Calculated properties

* Rh4Pt3 in Imm2: DFT (r2SCAN) average QTAIM charge of Rh 0.13 e, average QTAIM charge of Pt -0.17 e
* La6UO12 in R-3: DFT (r2SCAN) average QTAIM charge of La 2.14 e, average QTAIM charge of U 2.95 e, average QTAIM charge of O -1.31 e
* Pd4AgZn15 in P4/mmm: DFT (r2SCAN) average QTAIM charge of Pd -0.65 e, average QTAIM charge of Ag -0.38 e, average QTAIM charge of Zn 0.20 e
* alpha-Na2MgPb: DFT (r2SCAN) average QTAIM charge of Na 0.77 e, average QTAIM charge of Mg 1.23 e, average QTAIM charge of Pb -2.77 e
* BaCaNiF6 in P-31c: r2SCAN+U average QTAIM charge of Ba 1.76 e, average QTAIM charge of Ca 1.67 e, average QTAIM charge of Ni 1.48 e, average QTAIM charge of F -0.82 e
* La3Mg4Al2 in C2/m: DFT (r2SCAN) average QTAIM charge of La 0.92 e, average QTAIM charge of Mg 0.59 e, average QTAIM charge of Al -2.38 e
* Rb3KAu6S5 in P31m: r2SCAN+rVV10 average QTAIM charge of Rb 0.82 e, average QTAIM charge of K 0.85 e, average QTAIM charge of Au -0.03 e, average QTAIM charge of S -0.63 e
* Sb4O7 in P-1: DFT (r2SCAN) average QTAIM charge of Sb 2.27 e, average QTAIM charge of O -1.30 e
* Ti2Zn3Ga3 in Pmmm: DFT (r2SCAN) average QTAIM charge of Ti 1.21 e, average QTAIM charge of Zn -0.31 e, average QTAIM charge of Ga -0.50 e
* Y2Ni12Si7 in P-6: DFT (r2SCAN) average QTAIM charge of Y 1.72 e, average QTAIM charge of Ni -0.40 e, average QTAIM charge of Si 0.20 e
* Sr2Cu2Al in C2/c: DFT (r2SCAN) average QTAIM charge of Sr 1.27 e, average QTAIM charge of Cu -1.35 e, average QTAIM charge of Al 0.16 e
* Ca5Al2Sb6 in Pbam: r2SCAN+rVV10 average QTAIM charge of Ca 1.41 e, average QTAIM charge of Al 1.60 e, average QTAIM charge of Sb -1.71 e
* Hf3Ti2Cu3 in Immm: DFT (r2SCAN) average QTAIM charge of Hf 0.92 e, average QTAIM charge of Ti 0.60 e, average QTAIM charge of Cu -1.32 e
* BiInNbO6 in P42nm: DFT (r2SCAN) average QTAIM charge of Bi 2.28 e, average QTAIM charge of In 2.03 e, average QTAIM charge of Nb 2.88 e, average QTAIM charge of O -1.20 e
* Rb2KCdCl5 in Immm: r2SCAN+rVV10 average QTAIM charge of Rb 0.86 e, average QTAIM charge of K 0.91 e, average QTAIM charge of Cd 1.21 e, average QTAIM charge of Cl -0.77 e
* WO3 in P4/nmm: DFT (r2SCAN) average QTAIM charge of W 3.20 e, average QTAIM charge of O -1.07 e